We ran rev-vdW-DF2 on 2H-S2Sn and found that its cell volume V (Z = 1) is 69.02 Å³ and its volume per atom is 23.01 Å³.